Calculated properties

PBEsol gives titanium ruthenium silicide (Ti₂RuSi₂) [Immm, orthorhombic] an E_f of -0.78 eV per atom.
HSE06 predicts that the Mo-Ru-Co compound MoRu₃Co₂ [P6̄m2, hexagonal] (remark: doubtful) has a lowest zone-center optical phonon frequency (negative if imaginary) of -89.04 1/cm.